Calculated properties

crystal, space group, theory, result
Sc3Ir2Cu, P4/mmm, HISS, unit cell volume 100.7 Å³; number of atoms in the cell 6; volume per atom 16.78 Å³
Fe9Ti3O16, P-1, r2SCAN+U, cell volume V 618.8 Å³; number of atoms in the cell 56
Ta3AlC, Pm-3m, r2SCAN, cell volume V 77.80 Å³; number of formula units Z 1
Tl2Y2S3O, Pm, PBEsol, volume of the conventional unit cell 188.9 Å³; number of atoms in the cell 8; volume per atom 23.61 Å³
NaAcPb2Se3S, Imm2, r2SCAN, volume of the unit cell 464.5 Å³; number of formula units Z 2
Sr2TiSnO6, P4/mmm, PBE, volume of the unit cell 130.9 Å³; number of atoms in the cell 10
NaInSe2, I-42d, r2SCAN, cell volume (16 atoms) 485.3 Å³; volume per atom 30.33 Å³
TaNb3Co4, I4mm, r2SCAN+rVV10, unit cell volume 223.8 Å³; number of formula units Z 2
TaPt3Se8, P2/m, PBE+D3(BJ), conventional cell volume 253.0 Å³; number of atoms in the cell 12
Y3In4AlN8, C222, MACE-MPA-0+D3(BJ) (machine-learned potential), unit cell volume 411.4 Å³; number of atoms in the cell 32
LiAc2Rh3, R-3m, r2SCAN, conventional cell volume (hexagonal axes) 359.5 Å³; number of atoms in the cell 18
MgZn2O3, I-4m2, PBE+D4, cell volume (12 atoms) 146.1 Å³
La2CdAl7, P4mm, PBEsol, conventional cell volume 211.6 Å³; number of formula units Z 1
Sc6S5, C2/m, r2SCAN, unit-cell volume (22 atoms) 410.7 Å³
Cd6STe5, P3m1, PBEsol, cell volume V (Z = 1) 390.9 Å³
NaO4Cl, I-42m, MACE-MPA-0 (machine-learned potential), unit cell volume (Z = 2) 172.8 Å³; volume per atom 14.40 Å³
CuZr3S6, Cm, r2SCAN, volume of the unit cell (40 atoms) 830.8 Å³; volume per atom 20.77 Å³
Cs2PtI4Cl2, I4/mmm, r2SCAN+rVV10, unit cell volume 672.3 Å³; number of formula units Z 2
Y2Ag2MgSn, P3m1, revPBE, unit cell volume 148.4 Å³; number of atoms in the cell 6
KAs4N3O6, P6/mmm, r2SCAN+D3(BJ), volume of the unit cell (14 atoms) 220.4 Å³
Ge2PtS4Se2, P-3m1, rev-vdW-DF2, cell volume V (Z = 1) 182.5 Å³; volume per atom 20.28 Å³
Zn5Sb2Te4, P42/mnm, r2SCAN+rVV10, unit cell volume (Z = 4) 1309 Å³; volume per atom 29.75 Å³
Ga2AlSb3, Imm2, MACE-MPA-0 (machine-learned potential), unit-cell volume 357.8 Å³; number of atoms in the cell 12
wurtzite BAs, P63mc, r2SCANh, cell volume 54.36 Å³; number of atoms in the cell 4; volume per atom 13.59 Å³
Ta2NbSe6H3, Cm, rVV10, cell volume V (24 atoms) 419.1 Å³
InGa4P5, R3m, r2SCAN, cell volume (hexagonal axes) 639.5 Å³; number of formula units Z 3
TiV2MoS6, R3, PBEsol, cell volume V (hexagonal axes) 473.3 Å³; number of atoms in the cell 30; volume per atom 15.78 Å³
BaSrCuSi, R3m, r2SCAN, "volume of the conventional unit cell (hexagonal axes, Z = 3) 409.0 Å³"
CaCr2O4, Pmma, HSE06, unit cell volume (28 atoms) 325.4 Å³
CoGeO3, R32, PBEsol, conventional cell volume (hexagonal axes) 288.5 Å³; number of atoms in the cell 30; volume per atom 9.617 Å³
DyPtGa2, Cmcm, r2SCAN, unit cell volume 291.0 Å³; number of formula units Z 4
Mg15HgTe8S8, C2, HSEsol, unit cell volume 1744 Å³; number of formula units Z 2; volume per atom 27.25 Å³